[DFT (PBEsol)] kesterite-type Cu2ZnSnSe4, Mn replacing Sn, 1 in 4: calculated E_gap (HOMO-LUMO) = 0.000 eV
[hybrid DFT (HSE06)] CdGa2SnAs4 (I-42m), Bi substituting for Sn, 1 in 5 (remark: doubtful: the moment doesn't fit the electron count, so bands are partly filled on this k-mesh): calculated E_gap (HOMO-LUMO) = 0.000 eV, total magnetization of the cell = 0.750 μ_B, highest spin magnetic moment among all atomic sites = 0.091 μ_B